We ran r2SCAN on TiGe2O6 [C2/c] and found that its EFG V_zz (Ti) is -2.68 ×10²¹ V/m², its EFG asymmetry (Ti) is 0.71, its magnitude of C_Q(Ti) is 16.0 MHz, its position of the highest-frequency peak in the titanium NQR spectrum is 3.24 MHz, its EFG V_zz (Ge) is 3.01 ×10²¹ V/m² and its EFG asymmetry (Ge) is 0.49.
We ran r2SCAN on HfMnB4 [Pbam] and found that its EFG V_zz (Hf) is -7.42 ×10²¹ V/m², its EFG asymmetry (Hf) is 0.25, its magnitude of C_Q(Hf) is 605 MHz, its position of the highest-frequency peak in the hafnium NQR spectrum is 129 MHz, its EFG V_zz (Mn) is -3.11 ×10²¹ V/m² and its EFG asymmetry (Mn) is 0.37.
When CsLuP2O7 [P2_1/c] is calculated with r2SCAN, the EFG V_zz (Cs) is -6.68 ×10²¹ V/m², the EFG asymmetry (Cs) is 0.52, the magnitude of C_Q(Cs) is 0.554 MHz, the position of the highest-frequency peak in the cesium NQR spectrum is 0.115 MHz, the EFG V_zz (Lu) is 5.41 ×10²¹ V/m² and the EFG asymmetry (Lu) is 0.22.
We ran r2SCAN on CaCuAlSi2 [I-4m2] and found that its EFG V_zz (Si) is 2.14 ×10²¹ V/m² and its EFG asymmetry (Si) is 0.07.
We ran r2SCAN+rVV10 on Tl2SnSeS [P2_1/m] and found that its EFG V_zz (Sn) is -12.8 ×10²¹ V/m², its EFG asymmetry (Sn) is 0.12, its EFG V_zz (Se) is -16.1 ×10²¹ V/m², its EFG asymmetry (Se) is 0.65, its EFG V_zz (S) is 6.71 ×10²¹ V/m² and its EFG asymmetry (S) is 0.13.
When Cs2KGaSb2 [Ibam] is calculated with r2SCAN+rVV10, the EFG V_zz (Sb) is -26.3 ×10²¹ V/m², the EFG asymmetry (Sb) is 0.35, the magnitude of C_Q(Sb) is 345 MHz and the position of the highest-frequency peak in the antimony NQR spectrum is 101 MHz.
When Cs3LiU2Te6 [C2/m] is calculated with r2SCAN+rVV10, the EFG V_zz (Li) is 0.01 ×10²¹ V/m².
We ran r2SCAN on MgCd3O4 [P-43m] and found that its EFG V_zz (Mg) is 0.00 ×10²¹ V/m², its EFG V_zz (Cd) is 5.59 ×10²¹ V/m², its EFG asymmetry (Cd) is 0.00, its EFG V_zz (O) is -1.83 ×10²¹ V/m², its EFG asymmetry (O) is 0.00 and its magnitude of C_Q(O) is 1.13 MHz.